Computed values

As measured, unstrained TiMgO3 (geikielite (hexagonal), R-3) has a refractive index of 2.19 (mean index). When lithium niobate-type TiMgO3 ([1-100] axis strained by +2.25%, remaining dimensions unchanged) is calculated with HSE06+BSE, the ground-state direct-exciton binding energy is 0.924 eV, the lowest bright exciton energy is 4.452 eV and the RI at 589 nm (incl. excitons) is 2.287. When C6H12PN3S (space group R3m) is calculated with r²SCAN+rVV10 shifted to the HSE06 gap, the refractive index for 589 nm light polarised normal to the c axis is 1.73 and the n (E ∥ c, λ = 589 nm) is 1.94.